According to r2SCAN+U, LiMn3(HPO4)2(PO4) (space group C2/c) has a Li-site Vzz of 0.162 ×10²¹ V/m², a η of the EFG at Li of 0.72, a magnitude of the Li quadrupole coupling constant of 0.156 MHz, a Li NQR frequency ν_NQR (highest line) of 0.085 MHz, a H-site Vzz of 1.16 ×10²¹ V/m² and a η of the EFG at H of 0.39.

At the r2SCAN meta-GGA level, RhMoZr₂ (space group Fm3̄m) shows a nearest-neighbour bond length d(Zr–Mo) of 2.85 angstrom and a nearest-neighbour bond length d(Zr–Rh) of 2.85 angstrom.

At the r2SCAN+D3(BJ) level, a 2D form of PdLi₂Br₆ (space group P3̄1m) (3-layer slab) shows a cleaving energy of 0.2 J/m2.

According to r2SCAN meta-GGA, Zn₅Cu₅Sr₂ (space group Pmmm) has a number of electrons in occupied 3d states per Cu atom of 9.8, a Cu 3d-band center vs. EF (occupied states) of -3.13 eV, a number of electrons in occupied 3d states per Zn atom of 10 and a Zn 3d-band center vs. EF (occupied states) of -7.52 eV.

At the r2SCAN meta-GGA level, Ru2TiSi (space group Fm-3m) (at 300 K) shows a cutoff frequency for 50% of the phonon heat transport of 156 cm-1 and a cutoff frequency for 90% of the phonon heat transport of 266 cm-1.

At the r2SCAN meta-GGA level, NbTa₂Ti (space group F4̄3m) shows a Bader volume averaged over Ti sites of 11.5 Å³, a Bader volume averaged over Ta sites of 20.7 Å³ and a Bader volume averaged over Nb sites of 18.5 Å³.

At the r2SCAN+rVV10 level, C₃H₉ClN₂O₂ (space group P2₁) shows a K/G of 3.27, a longitudinal sound velocity of 4.32 km/s, a transverse speed of sound of 2.01 km/s, an average acoustic velocity of 2.27 km/s, a Debye temperature TD of 324 K and a κ_min of 1.1 W/m-K.

At the DFT (PBEsol) level, In₆NP₅ (space group Pmm2) shows a bulk modulus of 72 GPa.

According to vdW-DF3-opt2, rock-salt CaSe (space group Fm-3m) has an E_form of -2.1 eV atom⁻¹. Experiment gives CaSe (Fm-3m) a formation enthalpy of -88 kcal/mol (298 K).

According to r2SCAN meta-GGA, Ni3Sn-type lanthanum trialuminide (space group P6₃/mmc) has an electron-phonon resistivity at 300 K of 25 μΩ-cm.

At the PET-OMat-S (machine-learned potential) level, W2Pt4Ni3 (space group C2/m) shows a VRH shear modulus G of 99.45 GPa, a modulus of elasticity (Hill average) of 263.9 GPa, a Poisson's ratio (Hill) of 0.327, an aggregate compressional wave velocity VP of 4.705 km/s, a polycrystalline shear wave velocity of 2.387 km/s and an elastic Debye temperature θD of 330.5 K.

According to r2SCAN meta-GGA, InPd₂Pr₂ (space group P4/mbm) has a hyperbolic bandwidth of 0.00 eV and an interband ε2 averaged over 800–2500 nm of 40.

According to r2SCAN meta-GGA, Re₂Zr₄N (space group Fd3̄m) has a bulk modulus of 194 GPa.

At the r2SCAN meta-GGA level, Cu₈Hf₃ (space group Pnma) shows a hafnium 5d density of states at the Fermi energy per eV per hafnium atom of 1.19 and a copper 3d density of states at the Fermi energy per eV per copper atom of 0.12.

According to r2SCAN meta-GGA, InMg₂Ca (space group Pmmn) has a ratio of absorption cross-section to particle volume for a small sphere suspended in water at wavelengths of 400 to 700 nm of 16 μm²/μm³ and a ratio of absorption cross-section to particle volume for a small sphere suspended in water at wavelengths of 700 to 1350 nm of 4.2 μm²/μm³.

At the r2SCAN + spin-orbit coupling level, p-type conduction in AlGa₂InS₆ (space group C2/c) shows a 300 K Seebeck coefficient when doped to 1e+18 carriers per cubic centimeter of 674 μV/K, a 300 K Seebeck coefficient when doped to 1e+19 carriers per cubic centimeter of 476 μV/K, a 300 K Seebeck coefficient when doped to 1e+20 carriers per cubic centimeter of 281 μV/K and a 300 K Seebeck coefficient when doped to 1e+21 carriers per cubic centimeter of 100 μV/K.